DFT results

Crystal  Symmetry  Method  Result
tetragonal Zr2TiAu  P4_2/mmc  r2SCAN  unit cell volume 156.5 Å³; number of formula units Z 2
monoclinic ZrTiO4  C2/m  PBEsol  unit-cell volume 317.0 Å³; number of atoms in the cell 24
monoclinic MgZn5O6  Cm  PBE  volume of the unit cell (Z = 2) 296.8 Å³; volume per atom 12.37 Å³
hexagonal RbLa2TlSe4  P-6m2  r2SCAN  cell volume V 267.0 Å³; number of atoms in the cell 8